Computed values

Compound  Space group  Theory  ΔHf [eV atom⁻¹]
ordered Rb0.5Na0.5AlC2N4  P4_122  r2SCAN  -0.59
Ag2CdGeTe4  I-42m  r2SCAN+rVV10  -0.17
Na2BeTe2  Ibam  r2SCAN+rVV10  -0.83
CoSc7Br12  R-3  r2SCAN+rVV10  -1.69
Hf2V3Ni  R-3m  r2SCAN  -0.17
Hg2Al3GaTe8  C2  PET-OMAD-S (machine-learned potential)  -0.32
Y3Ir2  I4/mcm  r2SCAN  -0.82
TlS3Br  P-1  r2SCAN+rVV10  -0.35
ScTi3Ni4  R-3m  r2SCAN  -0.37
Nb2CAs MAX phase  P63/mmc  PBEsol  -0.74
Ni2Pd8Zn  C2/m  r2SCAN  -0.12
CsRb2PdF6  P2_1/c  r2SCAN  -2.43